Calculated properties

PET-MAD, by classical dynamics predicts that Ba2HfZrO6 (space group Fm-3m) (element: O, temperature: 1200, vacancies: 2) has an Arrhenius barrier E_act for O diffusion at a vacancy fraction of 2% on O sites, by MD with a universal ML force field of 0.77 eV.